Calculated properties

rhombohedral Li$_{2}$VF$_{6}$ in R$\bar{3}$
functional: r²SCAN+U+rVV10
remark: the magnetic order is undecided
maximum atomic magnetic moment μ$_{max}$: 0.79 Bohr magnetons
μ$_{0M}$: 0.12 T
lowest energy among non-FM spin configurations, referenced to FM: 0.0 meV per magnetic atom

orthorhombic TaWIr$_{2}$ in Pmma
functional: r²SCAN
CIELAB lightness: 77
a*: 0.00
yellowness (b*): -5
C* (CIELAB color): 5

rhombohedral ordered TiPdGe$_{0.5}$Si$_{0.5}$ in R3m, +1.2% (0001) biaxial strain
functional: r²SCAN
lowest Γ-point phonon frequency excluding acoustic modes (imaginary reported as negative): 62.91 cm-1

triclinic LiSrHg$_{2}$F$_{8}$ in P$\bar{1}$
functional: r²SCAN
computed band gap: 0.00 eV

BaAgTeF in P4/nmm, Te vacancy
functional: DD-RSH-CAM
(1−/2−) CTL above the VBM: 2.67 eV
(1−/2−) CTL below the CBM: 0.44 eV

monoclinic Pb$_{2}$O$_{3}$ in P2$_{1}$/c
functional: Boltzmann equation in r²SCAN
off-diagonal fraction κ$_{OD}$/κ$_{L}$ at room temperature (BTE, r2SCAN): 19.01 %
κ$_{L}$ anisotropy (max/min) at room temperature from the r²SCAN phonon BTE: 1.22
lattice thermal conductivity along the least conductive direction at room temperature (BTE, r2SCAN): 1.77 W m⁻¹ K⁻¹
average phonon linewidth-to-frequency ratio at room temperature from the Boltzmann transport equation with r2SCAN: 3.57 %
κ$_{l}$,avg at room temperature (r²SCAN): 2 W m⁻¹ K⁻¹

monoclinic Na$_{3}$Ca$_{2}$PaSe$_{6}$ in C2/m
functional: r²SCAN+rVV10
hole mass along an axis tilted 8° from [101]: 1.7 m_0
hole eff. mass (b direction): 2.4 m_0
hole mass along an axis tilted 8° from [10$\bar{1}$]: 2.7 m_0

monoclinic Al$_{2}$B$_{2}$AsP$_{3}$ in Pm
functional: LDA
remark: doubtful: it includes the strain energy of another functional's geometry
excess enthalpy over a mechanical mixture of Pmn21 AlBP$_{2}$ and Pmn21 AlBAs$_{2}$: -11.37 meV per atom

monoclinic La$_{4}$CoPd in C2/c
functional: r²SCAN
net magnetic moment μ: 0.04 Bohr magnetons per atom

monoclinic Rb$_{4}$AuICl$_{2}$ in P2/m
functional: r²SCAN
Fröhlich coupling constant α$_{h}$: 8.5
electron polaron coupling constant α: 4.2

orthorhombic Sm$_{2}$ZrS$_{5}$ in Pnma, T = 600 K
functional: r²SCAN
lattice thermal conductivity (k$_{L}$): 1.6 W m⁻¹ K⁻¹
isotopically pure lattice thermal conductivity: 1.6 W m⁻¹ K⁻¹
κ$_{L}$ at 100 nm grain size: 1.3 W m⁻¹ K⁻¹
lattice thermal diffusivity: 0.83 mm²/s
isochoric volumetric heat capacity: 1.92 MJ/(m³ K)
specific-heat-weighted anharmonic phonon linewidth in percent of frequency: 3.7

alpha-Ge, Si$_{Ge}$-Li$_{i}$
functional: HSE
E$_{b}$ for Fermi level at the valence band maximum (positive = bound): -0.02 eV
E$_{b}$ for Fermi level in the middle of the gap (positive = bound): -0.02 eV
E$_{b}$ for Fermi level at the conduction band minimum (positive = bound): -0.02 eV
E$_{b}$ for neutral defects (positive = bound): -0.02 eV